compound	symmetry	theory	result
AlRhPd2	P4/mmm	optB86b-vdW	conventional cell volume (4 atoms) 57.08 Å³
WN2	P-6m2	SevenNet-l3i5+D3(BJ) (machine-learned potential)	conventional cell volume (Z = 1) 28.65 Å³
SnHgTl2Te4	I-42m	r2SCAN+rVV10	conventional cell volume (Z = 2) 520.8 Å³
MgNi2P2O8	C2/c	r2SCAN+U	conventional cell volume (Z = 8) 1127 Å³